Simulation summary

formula & space group & functional & average volume per atom [A^3/atom] \\
\hline
Hg2Ni3TeO8 & P2/c & r²SCAN+U & 13.7 \\
MnCo3Ga4 & P4/mmm, tetragonal & DFT-r2SCAN & 12.2 \\
KInSe & Cmcm, orthorhombic & r²SCAN+rVV10 & 30.8 \\
K2CoO3 & Cmcm, orthorhombic & r²SCAN+U & 14.9 \\
CaSc2Te3 & P-3m1, trigonal & vdW-DF-C09 & 26.6 \\
RbLaMgBr6 & P-31c, trigonal & r²SCAN+rVV10 & 36.8 \\
Zr2ZnIn3 & Cmmm, orthorhombic & DFT-r2SCAN & 20.9 \\
Sc2ZrMoO8 & Cmmm, orthorhombic & DFT-r2SCAN & 12.0 \\